Calculations on CaLaIr in I4mm with r²SCAN yield a volume of the unit cell of 173.8 Å³ and a number of formula units Z of 2. With r²SCAN, we obtain for ZrSCl in Pmmn a unit-cell volume of 140.3 Å³, a number of atoms in the cell of 6 and a volume per atom of 23.38 Å³. Calculations on La2Au2InBi in Pmc21 with PBE yield a conventional cell volume of 331.9 Å³ and a number of atoms in the cell of 12. Calculations on ScGe$_2$ in Cmcm with HSE06 yield a conventional cell volume of 219.4 Å³, a number of atoms in the cell of 12 and a volume per atom of 18.28 Å³. Calculations on ZrTi3N2 in Imma with r²SCAN yield a cell volume V of 318.2 Å³ and a number of atoms in the cell of 24. With PBEsol, we obtain for Pb$_2$HfTiO$_6$ in P4mm a unit cell volume of 133.5 Å³ and a number of formula units Z of 1. With PBEsol, we obtain for Ba$_4$Ca$_2$SnGeTe$_8$ in C2/m a unit cell volume of 1142 Å³ and a number of atoms in the cell of 32. With PBEsol, we obtain for Zn4Se3S in P-43m a volume of the conventional unit cell of 172.6 Å³ and a number of formula units Z of 1.